MgAg2Au (space group F-43m); r2SCAN; states at the Fermi level: 0.27 per eV per atom
cubic HfP2O7 (space group Pa-3); r2SCAN; electron density of states mass: 2.2 m_e; effective density of conduction states at 300 K: 8.2e+19 per cm³; distance to the next conduction band: 0.00 eV; hole mass: 9.9 m_e; hole density of states mass: 21 m_e; effective density of valence states at 300 K: 2.4e+21 per cm³
RbAuUSeS2 (space group Cmcm); r2SCAN+rVV10; mean Bader basin volume (Rb): 27.5 Å³; mean Bader basin volume (Au): 23.0 Å³; mean Bader basin volume (U): 19.6 Å³; mean Bader basin volume (Se): 29.6 Å³; mean Bader basin volume (S): 30.7 Å³
Co2Mn3O8 (space group Pmn21); r2SCAN+U; mean Bader charge (Co): 1.46 e; mean Bader charge (Mn): 1.99 e; mean Bader charge (O): -1.11 e
BaV2O2F8 (space group P-1); r2SCAN+rVV10; bulk modulus: 37 GPa
Cu4SnTe4 (space group C2/m); r2SCAN+rVV10; volume: 23.5 Å³/atom
Mg2Ge(111) with a Cr2AlC(0001) overlayer; r2SCAN+rVV10 (remark: this method failed a lab check: work of separation); work of separation: 2.25 J/m²
Nb4W2CoNi (space group R-3m), +2% equibiaxial strain in (0001); r2SCAN; net moment: 0.34 μB/atom
tetragonal Sr2MgWO6; r2SCAN; electron mass (in the ab plane): 1.7 m_e; electron mass (along c): 0.92 m_e
gamma-Li3PS4; r2SCAN+rVV10; density: 1.93 g/cm³; cohesive energy: 3.67 eV/atom
LaAsS3 (space group Pna2_1); r2SCAN; largest shear thickness coupling k2: 6.2 %; largest clamped film e31f: 0.48 C/m²; largest harvesting figure: 1.3 GPa
HfZrO4 (space group Cmmm); r2SCAN; Frohlich coupling (hole): 3.3; Frohlich coupling (electron): 2.6
HfTiV2O8, (100)-cut slab, thickness: approx. 10 Å, indexing: ordered cell, substitution: S for outermost O; PBEsol; work function: 6.09 eV
Li2PaSe3 (space group Immm); r2SCAN; sizes of spin moments (with spin-orbit coupling, Pa): 0.90 μB
BaLa5Zn6 (space group Cmmm); r2SCAN; elastic constant (C11): 80.0 GPa; elastic constant (C12): 17.7 GPa; elastic constant (C13): 32.1 GPa; elastic constant (C22): 79.6 GPa; elastic constant (C23): 32.1 GPa; elastic constant (C33): 65.0 GPa
Nb2MnH2 (space group P-3); r2SCAN+rVV10; bulk modulus: 137 GPa
Mo2CrSi (space group P4_2/mmc); r2SCAN; interband ε2 (0.5 eV): 73; interband ε2 (0.75 eV): 62; interband ε2 (1 eV): 47; interband ε2 (1.25 eV): 31; interband ε2 (1.5 eV): 27; interband ε2 (2 eV): 33
Mo3Ga8 (space group C2/m); r2SCAN; mean Bader charge (Mo): 0.09 e; mean Bader charge (Ga): -0.03 e
WTa2Se6 (space group P-6m2); rev-vdW-DF2; density of states within about 0.2 eV of the Fermi level: 0.570 states/eV per atom
AgGaTe2(103) on a MoSe2(0001) substrate; r2SCAN+rVV10 with HSE06 band edges; valence offset (film less substrate): 0.294 eV; conduction offset (film less substrate): -0.0483 eV
Nd2O2(CN2) (space group P-3m1); HSE06 (remark: 4f levels left out); calculated least direct gap: 4.97 eV
stibnite-type BiSbSe3, nickel atom occupying an antimony lattice site (NiSb); r2SCAN+rVV10 with HSE06 band edges; unpaired electrons (charge +1): 0.00; unpaired electrons (charge 0): 1; unpaired electrons (charge -1): 2
GaAs–Al0.75Ga0.25As0.6875Sb0.3125 heterointerface, coherently strained to (001)-oriented GaAs; HSE06 with spin–orbit coupling; electron barrier from the first layer into the second: 0.170 eV; hole barrier from the first layer into the second: -0.135 eV; calculated first layer's gap: 1.30 eV; calculated second layer's gap: 1.34 eV
GaSb4Te7 (space group P-3m1); r2SCAN+rVV10; states at the Fermi level per eV per atom of its element (Ga 4s): 0.58; states at the Fermi level per eV per atom of its element (Ga 4p): 0.028; states at the Fermi level per eV per atom of its element (Sb 5s): 0.056; states at the Fermi level per eV per atom of its element (Sb 5p): 0.096; states at the Fermi level per eV per atom of its element (Te 5s): 0.005; states at the Fermi level per eV per atom of its element (Te 5p): 0.27
BeF2 (space group I-42d); diffusion Monte Carlo on cohesion (with LDA's fixed nodes, against r2SCAN); correction by diffusion Monte Carlo to the cohesive energy: -0.08 eV per atom
SrMgCu2Si2 (space group P-3m1); PBEsol; volume: 17.8 Å³/atom
CaAg2GeS4 (space group I222); r2SCAN (remark: signs depend on the cell's orientation); piezoelectric strain coefficient (d14): 64.4 pC/N; piezoelectric strain coefficient (d25): 29.7 pC/N; piezoelectric strain coefficient (d36): 64.2 pC/N
LaPd2Si2 (space group P4/nmm); r2SCAN; absorption of a small sphere in water (400 to 700 nm): 24 μm²/μm³; absorption of a small sphere in water (700 to 1350 nm): 6.9 μm²/μm³
NiHfSe4 (space group Pnma); r2SCAN+rVV10; density: 6.94 g/cm³; energy above competing phases: 151 meV/atom; cohesive energy: 4.53 eV/atom; states at Fermi level: 0.23 per eV per atom
CaSb10O10S6 (space group C2/c), Te on Sb's site, site 8f at 0.23 0.41 0.13, in the growth that favours it most; r2SCAN with HSE06 band edges (remark: The perfect crystal gains by a distortion that a defect or a carrier set off in another calculation, so it is probably unstable at 0 K, and these numbers are for the undistorted form); formation energy with Fermi level at valence band top (charge +1): -0.18 eV; formation energy with Fermi level at valence band top (charge 0): 1.13 eV; formation energy with Fermi level at valence band top (charge -1): 2.14 eV
Sc2FeCuC (space group P4/mmm); r2SCAN; reflectance (450 nm): 43 %; reflectance (550 nm): 43 %; reflectance (633 nm): 43 %; reflectance (650 nm): 43 %
ZrTiWS7 (space group P-1); r2SCAN+rVV10; volume: 20.2 Å³/atom